Simulation summary

Crystal, Symmetry, Theory, Remark, Result
Tl5O2, P-3m1, vdW-DF3-opt2, -, conventional cell volume (Z = 1) 167.0 Å³; volume per atom 23.86 Å³
MnMg3O4, I4/mmm, rigid-ion Morse (force field), not the ground state, cell volume 158.1 Å³; number of formula units Z 2; volume per atom 9.879 Å³
beta-tin, I4_1/amd, PET-OMat-S (machine-learned potential), -, volume of the unit cell 113.9 Å³; number of atoms in the cell 4
GaIn2P2Sb, P3m1, PET-MAD-S 1.6+D3(BJ) (machine-learned potential), -, unit cell volume (12 atoms) 315.0 Å³
InO(OH), Pmn21, HSE06+D3, -, cell volume 78.48 Å³; number of atoms in the cell 8
Bi12NiGa11O48, Cmmm, HSE, -, cell volume (Z = 2) 1672 Å³; volume per atom 11.61 Å³
Al2GaInN4, I-4, LDA, -, unit cell volume (16 atoms) 185.8 Å³
CdHfMoO6, P312, LDA+U, -, volume of the conventional unit cell (Z = 1) 110.4 Å³
Ru2GeSi, Pmn2_1, GGA-PBEsol, -, unit-cell volume 111.0 Å³; number of formula units Z 2
Ta5Si, P2/m, HSE12s, doubtful, unit-cell volume 103.4 Å³; number of atoms in the cell 6
AgAl, R-3m, EAM (force field), doubtful: it relaxed to a cell whose proportions differ from the given one's by over 8%, "cell volume (hexagonal axes, Z = 3) 99.87 Å³; volume per atom 16.65 Å³"
CdNiCoMn, F-43m, LDA, -, unit-cell volume 197.7 Å³; number of formula units Z 4
BaPbSr2Sn4O12, P4/mmm, MACE-MPA-0 (machine-learned potential), -, conventional cell volume 281.1 Å³; number of atoms in the cell 20; volume per atom 14.06 Å³
Ba2TlSbO6, P4/mmm, r²SCAN, -, volume of the unit cell (Z = 1) 152.2 Å³; volume per atom 15.22 Å³
FrCeS2O8, P-3, r2SCAN+U, -, volume of the conventional unit cell 232.4 Å³; number of atoms in the cell 12
SnCSi6, P-42m, SevenNet-l3i5 (machine-learned potential), -, conventional cell volume 152.3 Å³; number of formula units Z 1
Li6LaCeBi4, C2/m, MACE-MPA-0 (machine-learned potential), -, volume of the unit cell (Z = 2) 580.6 Å³; volume per atom 24.19 Å³
Co9AgCu2, P-1, MACE-MPA-0 (machine-learned potential), -, volume of the unit cell 281.2 Å³; number of formula units Z 2
Cr2CO, P-6m2, PBEsol+U, doubtful, unit cell volume 33.29 Å³; number of atoms in the cell 4
Rh2VSn, I4/mmm, vdW-DF2, -, unit cell volume (8 atoms) 133.4 Å³; volume per atom 16.68 Å³
Zr7W6O30, P3, r²SCAN, -, conventional cell volume 597.4 Å³; number of atoms in the cell 43; volume per atom 13.89 Å³
WMgN2, P6_3mc, r²SCAN, -, unit cell volume (Z = 2) 86.58 Å³
VCrN2, P-6m2, r²SCAN, -, unit cell volume (4 atoms) 33.80 Å³
CuMoNbZr, F-43m, r²SCAN, -, unit cell volume (Z = 4) 270.8 Å³